Simulation summary

Crystal, Space group, Theory, Result
ZrSnTe, No. 129, PBEsol with the coupling to phonons, electronic specific heat coefficient γ 1.77 mJ/(mol K²)
ScMnRh4Sb2, No. 166, DFT (r2SCAN), theoretical density 9.76 g/cm^3; cohesive energy of the solid 4.91 eV atom⁻¹; D(EF) 0.54 per eV per atom